DFT results

Q: What does DFT (r2SCAN) give for Bi3AlSb2O11 (space group Pc)?
A: The total magnetization is 0.00 μB per formula unit.

Q: What does r²SCAN+rVV10 give for rhombohedral LaAg<sub>3</sub>Se<sub>3</sub> (space group R-3, No. 148)?
A: The total magnetization is 0.00 μB per formula unit.

Task: estimate the hybrid DFT (HSE06) result for orthorhombic Mn<sub>3</sub>TaO<sub>8</sub> (space group Immm, No. 71).
Answer: total magnetization 0.00 μB per formula unit

Q: What does DFT (r2SCAN) give for monoclinic K<sub>2</sub>V<sub>2</sub>Br<sub>5</sub>F (space group P2<sub>1</sub>, No. 4)?
A: The total magnetization is 0.00 μB per formula unit.

Task: estimate the PBEsol+SOC result for monoclinic Li<sub>2</sub>Ni<sub>2</sub>TeO<sub>6</sub> (space group C2/m, No. 12) (remark: not the ground state).
Answer: total magnetization 3.99 μB per formula unit

Q: What does r²SCAN+rVV10 give for Rh6CoPt2 (space group C2/m) (remark: other calculations of this phase find no net moment)?
A: The total magnetization is 4.59 μB per formula unit.

Q: What does DFT (r2SCAN) give for SrRhPdSb2 (space group P4/nmm)?
A: The total magnetization is 0.00 μB per formula unit.

Task: estimate the DFT (r2SCAN) result for cubic IrCu (space group Pm-3m, No. 221) (remark: another spin order may be lower).
Answer: total magnetization 0.95 μB per formula unit

Q: What does DFT (PBEsol) give for quaternary Heusler CrFeCoGe (space group F-43m) (remark: another spin order may be lower)?
A: The total magnetization is 3.00 μB per formula unit.

Task: estimate the DFT (r2SCAN) result for orthorhombic MgHg<sub>2</sub> (space group Fddd, No. 70).
Answer: total magnetization 0.00 μB per formula unit

Task: estimate the r²SCAN+rVV10 result for monoclinic titanium oxydifluoride (space group Cc, No. 9).
Answer: total magnetization 0.00 μB per formula unit

Task: estimate the HSE06+D3 result for rhombohedral BiGeTe<sub>3</sub> (space group R-3, No. 148).
Answer: total magnetization 0.00 μB per formula unit

Task: estimate the hybrid DFT (HSE06) result for DyRh3C (space group No. 221) (remark: other calculations of this phase find no net moment).
Answer: total magnetization 5.15 μB per formula unit

Task: estimate the DFT (r2SCAN) result for monoclinic Re<sub>2</sub>SbO<sub>6</sub> (space group C2/c, No. 15).
Answer: total magnetization 0.00 μB per formula unit

Q: What does DFT (r2SCAN) give for AlTi4Se8 (space group F-43m)?
A: The total magnetization is 0.00 μB per formula unit.

Q: What does DFT (r2SCAN) give for hexagonal Ba<sub>2</sub>CoRuO<sub>6</sub> (space group P6<sub>3</sub>/mmc, No. 194)?
A: The total magnetization is 0.00 μB per formula unit.

Task: estimate the DFT (r2SCAN) result for tetragonal Ni<sub>4</sub>Ga<sub>4</sub>Sn (space group P4/nmm, No. 129).
Answer: total magnetization 0.00 μB per formula unit

Task: estimate the DFT (r2SCAN) result for Ca2SnRuO6 (space group P21/c).
Answer: total magnetization 0.00 μB per formula unit

Task: estimate the hybrid DFT (HSE06) result for IrF6 (space group R-3).
Answer: total magnetization 0.00 μB per formula unit

Q: What does DFT (r2SCAN) give for hexagonal Co<sub>15</sub>Ni<sub>2</sub>Pd (space group P-62m, No. 189)?
A: The total magnetization is 28.65 μB per formula unit.

Task: estimate the DFT (r2SCAN) result for TaWAs2 (space group P-6m2).
Answer: total magnetization 0.00 μB per formula unit

Task: estimate the DFT (r2SCAN) result for tetragonal K<sub>2</sub>HgBi (space group I4/mmm, No. 139).
Answer: total magnetization 0.00 μB per formula unit

Task: estimate the rVV10 result for NpTe (space group Pm-3m).
Answer: total magnetization 4.95 μB per formula unit

Q: What does AM05 give for orthorhombic Co<sub>3</sub>NiGeSi<sub>3</sub> (space group Amm2, No. 38) (remark: another spin order may be lower)?
A: The total magnetization is 0.78 μB per formula unit.